Computed values

Calculations on P-6m2 WN(10-10)/I-42m Cu2CdGeTe4(001) with r2SCAN+rVV10 (remark: this method failed a lab check: work of separation) yield a work of separation of 0.58 J/m².

With r2SCAN+rVV10, we obtain for P-6m2 WN(10-10)/Pmc21 AlInN2(010) [wurtzite (10-10)] (remark: this method failed a lab check: work of separation) a work of separation of 1.87 J/m².